DFT results

Task: estimate the DFT (r2SCAN) result for La2Cu2Al (P4/mbm).
Answer: energy above hull (E_hull) 45 meV atom⁻¹, cohesive energy (E_coh) 4.11 eV per atom, total density of states (TDOS) at E_F 0.68 per eV per atom, bare electronic specific heat coefficient γ 8.00 mJ/(mol K²) and volumetric mass density 6.18 g/cm³